Simulation summary

formula; symmetry; method; result
F7PaRb2; C2/c; DFT (r2SCAN); "hull distance 0.0 meV/atom; cohesive energy 5.17 eV/atom; density 5.35 g/cm³; DFT+SOC formation energy -3.777 eV/atom"
LiAc2USe6; R3; r²SCAN+rVV10; "hull distance 94 meV/atom; cohesive energy 4.98 eV/atom; density 6.94 g/cm³; DFT+SOC formation energy -1.842 eV/atom"
LiCl5; Cm; r²SCAN+rVV10; "hull distance 41 meV/atom; cohesive energy 2.17 eV/atom; density 2.09 g/cm³"
Bi3Co3MgNb2; Cc; DFT (r2SCAN); "hull distance 68 meV/atom; cohesive energy 4.00 eV/atom; density 10.03 g/cm³; DFT+SOC formation energy -0.001 eV/atom"
Sc4Hf3O12; P-1; DFT (r2SCAN); "hull distance 15 meV/atom; cohesive energy 7.46 eV/atom; density 6.83 g/cm³; DFT+SOC formation energy -3.814 eV/atom"
LiSn(NH2)3; P21/c; r²SCAN+rVV10; "hull distance 0.0 meV/atom; cohesive energy 3.44 eV/atom; density 2.49 g/cm³; DFT+SOC formation energy -0.392 eV/atom"
LiTl2PuF6; Pmmn; r²SCAN+U; "hull distance 83 meV/atom; density 7.25 g/cm³"
K2O6PuSc; Fm-3m; DFT (r2SCAN); "hull distance 0.0 meV/atom; cohesive energy 5.31 eV/atom; density 5.52 g/cm³; DFT+SOC formation energy -2.777 eV/atom"